Calculations on Ag2GeSbSe4 (Pmn21) with r²SCAN+rVV10 yield a ΔH_f of -0.16 eV/atom.

With r²SCAN with HSE06 band edges, we obtain for substitutional Fe on the Sn site in O8SnTe3 (Ia-3) (remark: further charges may be stable) a (−/+) defect level above the top of the valence band of 1.34 eV, a (−/+) defect level below the bottom of the conduction band of 3.31 eV, a (2−/−) defect level above the top of the valence band of 3.73 eV and a (2−/−) defect level below the bottom of the conduction band of 0.93 eV.

Calculations on VPb2 (Fddd) (on the lattice of TaPb2) with r2SCAN yield a near-Fermi-level density of states (DOS, window half-width ≈ 0.4 eV) of 0.868 states/eV per atom, a spin polarization near the Fermi level of 28.59 % and a largest on-site spin moment of 2.109 μB.

With BEEF-vdW, we obtain for Al4Cu2Ni (Cmmm) a V/N of 14.2 Å³/atom.

With r²SCAN+rVV10, we obtain for amorphous SnO2–Al2O3–In2O3–ZnO (84.9 mol% SnO2, 3.8 mol% Al2O3, 3.8 mol% In2O3, 7.5 mol% ZnO) (remark: a learned potential made the glass) an amorphous limit of thermal conductivity (Cahill–Pohl) at 300 K of 0.99 W/m·K, a κ_min (Cahill-Pohl, high-T limit) of 1.1 W/m·K, a longitudinal speed of sound of 5.40 km s⁻¹ and a v_T of 2.74 km s⁻¹.

With HSE06+BSE, we obtain for BiLaO6Ra2 (R-3) (remark: doubtful) a binding energy E_b of the lowest-energy direct exciton of 0.694 eV and a n(589 nm) with excitonic effects of 2.287.

With isotropic Eliashberg theory in r²SCAN, we obtain for Ba7Cu5 (C2/m) an isotropic Eliashberg T_c (r2SCAN, SOC-corrected where applicable) of 0.4 K.

Calculations on HfLa2O6Sr (R3) with r2SCAN yield a high-frequency relative permittivity of 4.03, an ionic dielectric constant ε_ion of 14.7, an index of refraction (n) of 2.01, a n_max − n_min of 0.056, a R (below E_g) of 0.112 and an electronic polarisability of 19.1 Å³ per formula unit.

Calculations on Mg3Pd4As (R-3m) with r2SCAN yield a mean net atomic charge of Mg from Bader analysis of 1.60 e, a mean net atomic charge of Pd from Bader analysis of -1.12 e and a mean net atomic charge of As from Bader analysis of -0.30 e.

Calculations on Ce2O2Se (P-3m1) with r2SCAN yield a V/N of 20.0 Å³/atom.

With r2SCAN, we obtain for V2GaAl2 (C2/c) a d ln M/d ln V of 3.80 and a K of 107 GPa.

Calculations on ZnGa2SnO6 (P-3m1) with HSE06+D3(BJ) (remark: doubtful: it includes the strain energy of another functional's geometry) yield a ΔH_f of -1.71 eV/atom.